[r2SCAN] tetragonal BaTiFeAs₂ (barium titanium iron arsenide) (No. 119): V/N = 22.3 Å3/atom
[r2SCAN+rVV10] orthorhombic VOF (No. 31): largest atom-resolved magnetic moment = 1.52 Bohr magnetons, saturation magnetization = 0.72 T, energy gain of the FM state over the most stable alternative spin configuration = 4 meV per magnetic atom